First-principles data

formula  symmetry  method  result
Ag2PbCdCl6  R3  MACE-MPA-0 (machine-learned potential)  unit cell volume (hexagonal axes) 811.9 Å³; number of formula units Z 3
Sr2YO3F  P4/nmm  SevenNet-0+D3(BJ) (machine-learned potential)  volume of the conventional unit cell 241.6 Å³; number of atoms in the cell 14
LaNiCoSn2  P4/nmm  r2SCAN meta-GGA  conventional cell volume 204.4 Å³; number of formula units Z 2
Mg4RhAg3  P4/mmm  HSE06 hybrid DFT  unit cell volume 139.2 Å³; number of atoms in the cell 8
Fe5Ga  Cmmm  DFT (PBEsol)  cell volume 135.7 Å³; number of formula units Z 2
HfTaAl4  F-43m  PET-MAD-S 1.6 (machine-learned potential)  cell volume V (24 atoms) 387.6 Å³; volume per atom 16.15 Å³
ZnSc2O4  R3m  MACE-MPA-0 (machine-learned potential)  conventional cell volume (hexagonal axes) 513.4 Å³; number of formula units Z 6
Cd3STe2  Imm2  DFT (PBEsol)  unit cell volume 369.9 Å³; number of formula units Z 2; volume per atom 30.82 Å³